Calculations on ZrN2O6F2 [P-3m1] with HSE06+D3 yield a cell volume (Z = 1) of 132.9 Å³ and a volume per atom of 12.08 Å³. Calculations on Sc3Rh2In3 [P-62m] with DFT-PBEsol yield a volume of the conventional unit cell of 153.7 Å³ and a number of atoms in the cell of 8. With r²SCAN+rVV10, we obtain for KTl2CdBr5 [Cmc21] a volume of the unit cell of 1224 Å³ and a number of atoms in the cell of 36. Calculations on Sr2InRuO6 [P21/c] with DFT-r2SCAN yield a unit cell volume of 260.6 Å³ and a number of atoms in the cell of 20. Calculations on HgZn3Se4 [Cm] with DFT-r2SCAN yield a volume of the unit cell of 389.6 Å³ and a number of atoms in the cell of 16. Calculations on Ba3HfS5 [I4/mcm] with r²SCAN+rVV10 yield a conventional cell volume (36 atoms) of 1021 Å³. With r²SCAN+rVV10, we obtain for Ba2Rh4GaSn [P-3m1] a volume of the conventional unit cell (8 atoms) of 192.5 Å³ and a volume per atom of 24.06 Å³. Calculations on EuPdPb2 [Cmcm] with DFT-r2SCAN yield a cell volume of 415.4 Å³ and a number of formula units Z of 4. With r²SCAN+rVV10, we obtain for La2RuTl [P4/mmm] a unit cell volume of 105.4 Å³ and a number of atoms in the cell of 4. With r²SCAN+U, we obtain for barium trititanate (BaTi3O7) [R-3m] a cell volume V (hexagonal axes, Z = 6) of 768.9 Å³ and a volume per atom of 11.65 Å³. With DFT-HSE06, we obtain for Rb2YScS4 [P2/m] a volume of the conventional unit cell of 206.8 Å³ and a number of atoms in the cell of 8. Calculations on AcPt2Pb2 [P4/nmm] with DFT-r2SCAN yield a cell volume of 253.2 Å³ and a number of atoms in the cell of 10.